## orthorhombic KO2 (potassium dioxide) in Immm, No. 71
r2SCAN meta-GGA results
shear modulus: 13 GPa
Young's modulus: 34 GPa